Calculated properties

RuNiAl6 (space group P-6m2), (11-20) surface, 6.3 Å film
functional: PBE
calculated band-gap energy: 0.00 eV

Ga₃Rh (space group #221)
functional: PET-OMAD-S (machine-learned potential)
lowest q = 0 optical phonon frequency ν_opt (minus sign if imaginary): -29.70 1/cm

GaHfNi (space group #189)
functional: r2SCAN
density: 11.20 g/cm^3
E_compound − E_competing phases: -64 meV per atom
cohesive energy: 5.29 eV per atom
DOS at EF: 0.25 per eV per atom

CsTe₂Y (space group #166)
functional: perturbation theory for the dielectric response (r2SCAN)
ε∞ (polaron model input): 5.85